DFT results

Compound	Space group	Functional	450 nm reflectance [%]	550 nm reflectance [%]	633 nm reflectance [%]	650 nm reflectance [%]
La2RhIr4B4	Fmmm	r²SCAN	45	49	49	50
Sr₂Rh₂Zn₃	C2/m, monoclinic	r²SCAN	49	53	55	56
CoRh₂Pt	P4/mmm, tetragonal	r²SCAN	73	74	76	76
YPt₅Si	P4/mmm, tetragonal	r²SCAN	62	56	56	56
MnAl₂AsO₈	Cmmm, orthorhombic	r2SCAN+U	19	15	12	12
CaSc₄Al₅	P4/mmm, tetragonal	r²SCAN	56	59	59	60
CoRh₄Ga₅	P4/mmm, tetragonal	r²SCAN	47	45	49	49
La₃YBi₅	P6₃/mcm, hexagonal	r2SCAN+rVV10	46	51	49	48
LaCu₃Rh₄O₁₂	Im3̄, cubic	r2SCAN+U	38	38	36	36
Ca₃Ta₃WN₈	R3̄m, rhombohedral	r²SCAN	33	27	18	15
Nb₅Au₄Si₄	I4/m, tetragonal	r²SCAN	49	49	51	52
CaAgSn	P-6m2	r²SCAN	58	58	56	54
YGa₂Si	P4/mmm, tetragonal	r²SCAN	70	69	68	68
Sc₃ZrAl₈	R3m, rhombohedral	r²SCAN	56	63	63	62
holmium tetraboride (HoB₄)	P4/mbm, tetragonal	r²SCAN	33	34	40	42
Pd₅Cu₂Te	I4/mmm, tetragonal	r²SCAN	54	58	62	64
NbNi₆Zn₅	P2/m, monoclinic	r²SCAN	54	58	59	59
SrLaSn6	P4/mmm	r²SCAN	71	77	79	79
VW2Si6	C222	r²SCAN	47	52	54	54
PtIn₄	I4/mmm, tetragonal	r²SCAN	67	69	66	66
HfCoP	Pnma	r²SCAN	46	49	54	55
ZrNiRhAu	Pmmm, orthorhombic	r²SCAN	64	62	63	63
Hf₄Zr₄In₃	Immm, orthorhombic	r²SCAN	49	52	55	56
Ca₂MgRh₄Ga₃	P4̄m2, tetragonal	r²SCAN	54	59	61	61
Ca₂MgZnN	P4/mmm, tetragonal	r²SCAN	31	25	33	33
PdRhSe₃	R3̄, rhombohedral	r²SCAN	53	51	54	54
La2In3Si	Pmm2	r²SCAN	46	44	52	54
Mg₈PtSn₂	Immm, orthorhombic	r²SCAN	71	70	66	66
Co₅Si	Cmmm, orthorhombic	r²SCAN	50	51	57	57
Sc₂Fe₃Rh	P6₃/mmc, hexagonal	r²SCAN	51	50	59	60
HfVB₃	Cmcm, orthorhombic	r²SCAN	50	50	53	53
Sc₄NiZnGa₂	R3̄m, rhombohedral	r²SCAN	47	48	48	48